Within r2SCAN, Y<sub>4</sub>CaSi<sub>3</sub>O<sub>13</sub> in No. 173 is found to have a density of 4.45 g/cm³. Within r2SCAN, MoNiKO<sub>4</sub>F in No. 15 is found to have a density of 3.99 g/cm³, an energy above competing phases of 10 meV/atom and a cohesive energy of 5.06 eV/atom. In in No. 187 was studied in r2SCAN+rVV10, where its density equals 6.95 g/cm³, its energy above competing phases equals 45 meV/atom, its cohesive energy equals 2.60 eV/atom and its states at Fermi level equals 0.47 per eV per atom. Experimentally, In (A6, I4/mmm) has a density of 7.31 g/cm³ (298 K). Experimentally, In (tetragonal, I4/mmm) has a cohesive energy of 2.52 eV per atom. melt-quenched amorphous Ca<sub>40</sub>Zr<sub>40</sub>Cu<sub>20</sub> was studied in r2SCAN (remark: a learned potential made the glass), where its density equals 3.881 g/cm³, its mean coordination equals 11.933, its mean bond length equals 3.355 Å and its formation energy equals 0.120 eV/atom. Within r2SCAN, Ti<sub>2</sub>Cu<sub>3</sub> intermetallic in No. 139 is found to have a density of 6.97 g/cm³, an energy above competing phases of 40 meV/atom, a cohesive energy of 4.31 eV/atom and a states at Fermi level of 0.53 per eV per atom. Rb<sub>2</sub>SiAsP in No. 46 was studied in HSE06, where its density equals 3.227 g/cm³, its mean distance to the nearest neighbour equals 2.764 Å, its lattice constant a equals 6.275 Å, its lattice constant b equals 13.72 Å, its lattice constant c equals 7.290 Å and its mean distance from the Rb site to its 10 nearest neighbours equals 3.643 Å. Within r2SCAN+rVV10, amorphous Sb10Te90 (remark: a learned potential made the glass) is found to have a density of 5.78 g/cm³. Sr<sub>2</sub>Ru<sub>2</sub>O<sub>7</sub> (strontium ruthenium oxide) in No. 46 was studied in r2SCAN, where its density equals 5.68 g/cm³, its energy above competing phases equals 22 meV/atom and its cohesive energy equals 5.23 eV/atom.